| compound | space group | system | functional | remark | result |
|---|---|---|---|---|---|
| MoHfGe | Pnma, no. 62 | XPS Hf 4f signal, reference: hafnium, in space group 194 | DFT-r2SCAN | - | binding energy below the Fermi energy 14.63 eV; core-electron binding energy shift (ΔCEBE) 0.43 eV; initial-state CLS 0.29 eV; final-state contribution to the core-level shift 0.14 eV |
| CrFe$_2$NaOF$_8$ | Pnma, no. 62 | - | r2SCAN+U | - | calculated E$_g$^dir 2.73 eV |
| ZnS$_2$O$_6$·6H$_2$O | P$\bar{1}$, no. 2 | - | r2SCAN+rVV10 shifted to the HSE06 gap | - | long-wavelength limit of the optical refractive index n$_∞$ 1.51; ε$_∞$ 2.28; refractive index at 589 nm 1.52; static electronic birefringence 0.028; birefringence at a wavelength of 589 nm 0.026; Abbe's number 65 |
| Cu$_4$Zr$_2$YSi$_4$ | Immm, no. 71 | - | DFT-r2SCAN | - | CIELAB lightness L* 76; color coordinate a* 1; b* coordinate in CIELAB colour space -1; C* value in CIELAB color space 2 |
| WCrInO$_6$ | P$\bar{3}$1c, no. 163 | - | r2SCAN with spin–orbit coupling | - | magnetocrystalline anisotropy constant -0.077 MJ/m³; magnetocrystalline anisotropy energy -0.049 meV per magnetic atom |
| C$_2$H$_4$N$_8$O$_6$ | P$\bar{1}$, no. 2 | - | r2SCAN+rVV10 | - | shear modulus μ 6.4 GPa; modulus of elasticity 16.9 GPa; Poisson's ratio (μ) 0.33; density 1.91 g/cc; bulk modulus B 14.9 GPa; universal elastic anisotropy index 2.5 |
| Hf3Ni6P5 | Pmmn | - | DFT-r2SCAN | - | average Hf Bader charge 1.80 e; average Ni Bader charge -0.12 e; average P Bader charge -0.93 e |
| SnGa$_3$Au$_4$La$_2$ | P$\bar{4}$m2, no. 115 | - | DFT-r2SCAN | - | density of states at the Fermi energy including spin-orbit interaction 0.43 per eV per atom |
| ZnMgKBO$_3$Br$_2$ | R3, no. 146 | - | PBE0 | - | lowest Γ-point phonon frequency excluding acoustic modes (imaginary reported as negative) 37.63 cm⁻¹ |
| rhombohedral RbLaO$_2$(10$\bar{1}$4) grown on TiO$_2$(110) (P4$_2$/mnm) | - | - | r2SCAN+rVV10 | - | interfacial work of separation 1.25 J/m²; shortest nearest-neighbor distance across the interface 1.74 angstrom; interfacial dipole energy -2.98 eV |
| AgNi2CoF8 | Cmmm | - | r2SCAN+U | - | bulk modulus B$_0$ 112 GPa |
| Al$_2$GaN$_3$ | Cm, no. 8 | C substitutional on N, site 2a: 0.85 0 0.82 | DFT-HSE06 | - | (+/3+) charge transition level above the VBM 0.09 eV; (+/3+) charge transition level below the CBM 4.59 eV; (0/+) charge transition level above the VBM 0.60 eV; (0/+) charge transition level below the CBM 4.08 eV; (-/0) charge transition level above the VBM 1.44 eV; (-/0) charge transition level below the CBM 3.25 eV |
| Fe4Pt2Pd3 | C2/m | (100) surface, 4.0 Å film | DFT-HSE06 | doubtful: it includes the strain energy of another functional's geometry | γ$_{surf}$ 1.78 J/m² |
| Ca2Rh3ZnGa4 | P-4m2 | - | DFT-r2SCAN | - | CIELAB lightness L* 81; color coordinate a* 4; b* coordinate in CIELAB colour space 5; C* value in CIELAB color space 6 |
| Ti2CoIrAs2 | Pm | - | r2SCAN shifted to the HSE06 gap | - | calculated energy difference ΔE (absorption onset minus band gap) 0.65 eV; E$_{onset}$ (direct absorption, α = 10/μm) 2.38 eV; α$_{dir}$(589 nm) 1.8 per μm; theoretical maximum power conversion efficiency of a 0.5 μm thick solar cell from direct absorption 14.6 % |
| NbGaSr$_2$O$_6$ | I4/m, no. 87 | N substitutional on O, Wyckoff position 4e (0, 0, 0.25), at the chemical potential limit most favorable to the defect | r2SCAN with HSE06 band edges | - | formation energy (charge +1, Fermi level at VBM) 1.15 eV; formation energy (charge 0, Fermi level at VBM) 2.54 eV; formation energy (charge -1, Fermi level at VBM) 4.16 eV |